Computed values

## Rb<sub>2</sub>SrCdSb<sub>2</sub> (space group P-4m2)
DFT-PBEsol results
volume of the unit cell: 226.4 Å³
number of formula units Z: 1
volume per atom: 37.73 Å³